Simulation summary

AuRb4Cl3 [P4/mmm, #123] / r2SCAN+rVV10 / unit cell volume: 242.7 Å³ / number of atoms in the cell: 8
ZnW2N4 [Pmn21] / r2SCAN / unit cell volume (14 atoms): 154.8 Å³ / volume per atom: 11.06 Å³
ZnMgO2 [C2/m, #12] / r2SCAN / unit cell volume: 303.7 Å³ / number of formula units Z: 8 / volume per atom: 9.490 Å³
chalcopyrite SnZnP2 [I-42d, #122] / r2SCAN / unit cell volume (16 atoms): 361.6 Å³
Na4Ir5Pd3B8 [P2] / r2SCAN / unit cell volume: 287.4 Å³ / number of atoms in the cell: 20
CrFe2Al [F-43m] / r2SCAN / unit cell volume (Z = 4): 202.4 Å³
Ru2Co2NiSi10 [R3m] / SevenNet-0 (machine-learned potential) / unit cell volume (hexagonal axes, Z = 3): 619.6 Å³
W5Al2 [R-3m, #166] / PBEsol / unit cell volume (hexagonal axes, Z = 3): 323.1 Å³
TaMg2LaN4 [P3121, #152] / r2SCAN / unit cell volume (24 atoms): 352.1 Å³ / volume per atom: 14.67 Å³
Nb4AcO6 [P4/mmm, #123] / r2SCAN / unit cell volume (11 atoms): 142.2 Å³ / volume per atom: 12.93 Å³
ZnCdSe2 [P4/mmm] / HSEsol / unit cell volume (4 atoms): 81.64 Å³
PtCu3Al [R3m] / EAM (force field) / unit cell volume (hexagonal axes): 197.3 Å³ / number of formula units Z: 3 / volume per atom: 13.15 Å³
Pu2ScCaO8 [Pmmn, #59] / r2SCAN / unit cell volume: 332.9 Å³ / number of formula units Z: 2
Co2TeO6 [P21/c] / r2SCAN+U+rVV10 / unit cell volume (Z = 2): 190.8 Å³
AlLuO3 [R-3c, #167] / PBE / unit cell volume (hexagonal axes, 30 atoms): 301.3 Å³ / volume per atom: 10.04 Å³
Sc3NiO6 [P-3m1, #164] / r2SCAN+U / unit cell volume: 119.1 Å³ / number of formula units Z: 1 / volume per atom: 11.91 Å³